Simulation summary

DFT-HSE06 gives a Sc-on-Ge antisite in GeSc₂Te₄ (#12) a trap level Et − Ev (+/0) of 0.80 eV and a trap depth Ec − Et (+/0) of 0.00 eV.

r2SCAN with HSE06 band edges predicts that a N-on-O antisite in Ba₂C₆CaN₆O₆ (#148) has a trap level Et − Ev (+/0) of 0.93 eV, a trap depth Ec − Et (+/0) of 5.10 eV, a trap level Et − Ev (0/−) of 2.90 eV and a trap depth Ec − Et (0/−) of 3.13 eV.